Computed values

Crystal  Symmetry  Method  Remark  Result
tetragonal intermetallic AgCu₂AuSn₂  I4mm  r2SCAN meta-GGA  -  cell volume V 218.4 Å³; number of atoms in the cell 12; volume per atom 18.20 Å³
monoclinic In₄N₃P  Pm  HSE06 hybrid DFT  -  cell volume V (8 atoms) 141.3 Å³; volume per atom 17.66 Å³
rhombohedral GeSiO₄  R-3m  rigid-ion Morse (force field)  -  cell volume V (hexagonal axes, 36 atoms) 678.9 Å³
tetragonal silver zinc lead selenide (Ag₂ZnPbSe₄)  I-4  SevenNet-0 (machine-learned potential)  -  cell volume V (Z = 2) 450.1 Å³
trigonal Nb₂CuCS₂  P3m1  SevenNet-0 (machine-learned potential)  -  cell volume V (6 atoms) 89.23 Å³
monoclinic intermetallic In₂Au₃Sn₂  C2/m  PET-OMat-S (machine-learned potential)  doubtful: it relaxed to a cell whose proportions differ from the given one's by over 8%  cell volume V (14 atoms) 345.4 Å³; volume per atom 24.67 Å³
trigonal rubidium lithium zinc fluoride (Rb₃Li₂ZnF₉)  P-3m1  r2SCAN meta-GGA  -  cell volume V 212.4 Å³; number of atoms in the cell 15
Rb4CdP2  R-3m  PBEsol+D3(BJ)  -  cell volume V (hexagonal axes, Z = 3) 772.1 Å³
Ag2VGaO4  C2/m  MACE-MPA-0 (machine-learned potential)  -  cell volume V (Z = 2) 204.4 Å³
Fe2GeO4  Fd-3m  r2SCAN meta-GGA  -  cell volume V 589.1 Å³; number of atoms in the cell 56
trigonal barium iron gallium oxide (BaFeGaO₄)  P321  r²SCAN+U  -  cell volume V 226.1 Å³; number of atoms in the cell 14
cubic magnesium indium nitride (Mg₆In₂N)  Fm-3m  PET-OMat-S (machine-learned potential)  -  cell volume V (Z = 4) 708.1 Å³
orthorhombic cesium mercury selenide (Cs₂HgSe₂)  Pbam  r²SCAN-L  -  cell volume V 416.4 Å³; number of atoms in the cell 10; volume per atom 41.64 Å³
orthorhombic intermetallic Ca₂RuNi₂  Immm  PET-OMat-S (machine-learned potential)  -  cell volume V 188.2 Å³; number of formula units Z 2
Ca2ZnSn3  P63/mmc  r2SCAN meta-GGA  -  cell volume V 331.2 Å³; number of atoms in the cell 12
orthorhombic K₃B₂Ta₂NbO₁₂  Amm2  GGA-PBEsol  -  cell volume V 524.4 Å³; number of formula units Z 2
cubic potassium tetrathioantimonate  I-43m  r²SCAN+rVV10  -  cell volume V (16 atoms) 448.3 Å³
Tc3Se4Cl  P-1  r²SCAN+rVV10  -  cell volume V 350.1 Å³; number of atoms in the cell 16; volume per atom 21.88 Å³
orthorhombic intermetallic PtAgCu₂  Pmm2  r2SCAN meta-GGA  -  cell volume V 56.06 Å³; number of formula units Z 1; volume per atom 14.01 Å³
NdIr4B4  P42/n  r²SCAN+rVV10  -  cell volume V 231.3 Å³; number of formula units Z 2
Fe2CoSn  F-43m  AM05  -  cell volume V (Z = 4) 203.4 Å³
orthorhombic Al₂InGaPSb₃  Amm2  r2SCAN meta-GGA  -  cell volume V (16 atoms) 453.3 Å³
cubic intermetallic Ta₆SnAu  Pm-3  GGA-PBEsol  -  cell volume V (Z = 1) 142.2 Å³
orthorhombic intermetallic BaCu₉Al₄  Ima2  r2SCAN meta-GGA  -  cell volume V 835.5 Å³; number of atoms in the cell 56; volume per atom 14.92 Å³